DFT results

- Zn4Se3S [R3m], self-trapped electron: DFT-r2SCAN (remark: no self-trapped carrier was found) E_trap 0.00 eV
- Ba1 N6 [P2₁/m, No. 11], electron self-trapping: DFT-r2SCAN E_trap 1.02 eV, energy level below the conduction band minimum 3.13 eV, lattice deformation energy 2.11 eV, hopping activation energy E_a 0.54 eV
- H1 O8 P2 Rb1 Zn2 [P1̄, No. 2], small hole polaron: DFT-r2SCAN E_trap 0.84 eV, height of the level above the top of the valence band 2.28 eV, lattice deformation energy 1.44 eV
- stannite-type Cu₂ZnSiTe₄, small hole polaron: r2SCAN+rVV10 (remark: no self-trapped carrier was found) E_trap 0.00 eV
- Ag1 O3 P1 [P2₁/c, No. 14], electron self-trapping: DFT-r2SCAN E_trap 0.08 eV, energy level below the conduction band minimum 1.28 eV, lattice deformation energy 1.20 eV
- Ruddlesden-Popper SrLa₂Al₂O₇ [I4/mmm, No. 139], electron self-trapping: DFT-r2SCAN (remark: no self-trapped carrier was found) E_trap 0.00 eV
- Ba3 N2 O1 Zn1 [P4/mmm, No. 123], small hole polaron: DFT-r2SCAN (remark: no self-trapped carrier was found) E_trap 0.00 eV
- Dy2 O1 S2 [Pnma, No. 62], small hole polaron: DFT-r2SCAN E_trap 0.14 eV, height of the level above the top of the valence band 0.82 eV, lattice deformation energy 0.68 eV
- Ba2 P2 S6 [P2₁/c, No. 14], small hole polaron: r2SCAN+rVV10 E_trap 0.21 eV, height of the level above the top of the valence band 0.91 eV, lattice deformation energy 0.70 eV
- HgBeS2 [I-42d], self-trapped electron: DFT-r2SCAN (remark: no self-trapped carrier was found) E_trap 0.00 eV
- Ca3 N2 [R3̄c, No. 167], small hole polaron: DFT-r2SCAN (remark: no self-trapped carrier was found) E_trap 0.00 eV
- B2 Ba1 Hf1 O6 [R3̄c, No. 167], small hole polaron: DFT-r2SCAN E_trap 0.73 eV, height of the level above the top of the valence band 2.05 eV, lattice deformation energy 1.32 eV